Simulation summary

Q: What does r2SCAN+rVV10 give for CrNb4V2SiO20 (Pm)?
A: The cell volume is 446.6 Å³, the number of formula units Z is 1 and the volume per atom is 15.95 Å³.

Q: What does r2SCAN+rVV10 give for Mo3Te2S4 (P3m1)?
A: The cell volume (9 atoms) is 188.5 Å³.